Computed values

Sr₂Ag₄Zn₅ [Fmmm, no. 69]; DFT (r2SCAN) (remark: metallic, and in good metals electrons carry most of the heat); ratio of bulk modulus to shear modulus 2.73; speed of longitudinal sound waves 3.65 km s⁻¹; speed of sound (transverse waves) 1.81 km s⁻¹; v_m 2.03 km s⁻¹; Debye temperature T_D 220 K; theoretical minimum κ_L 0.53 W/(m K)
Zr₂N₂Se [P6₃/mmc, no. 194], absolute temperature 600 K; DFT (r2SCAN); percentage ratio of third-order to harmonic forces under classical thermal sampling 18; four-phonon percentage of the total scattering rate of heat-carrying phonons 9; tunnelling contribution as a percentage of thermal conductivity 2
SnGe8C3 [Pmm2]; GFN1-xTB (tight binding); lowest zone-center optical phonon frequency (negative if imaginary) -840.7 cm⁻¹
BaAuGa2Ge [I-4m2]; DFT (r2SCAN); interband imaginary permittivity ε″ at 0.5 eV 119; interband imaginary permittivity ε″ at 0.75 eV 69; interband imaginary permittivity ε″ at 1 eV 52; interband imaginary permittivity ε″ at 1.25 eV 32; interband imaginary permittivity ε″ at 1.5 eV 22; interband imaginary permittivity ε″ at 2 eV 19